At the r²SCAN level, Sr₂LaBiO₆ [P2₁/c, monoclinic] shows an isochoric heat capacity (50 K) of 51 J/(mol K), an isochoric heat capacity (100 K) of 113 J/(mol K), an isochoric heat capacity (200 K) of 182 J/(mol K), an isochoric heat capacity (298 K) of 212 J/(mol K), an isochoric heat capacity (600 K) of 239 J/(mol K) and an isochoric heat capacity (1000 K) of 245 J/(mol K).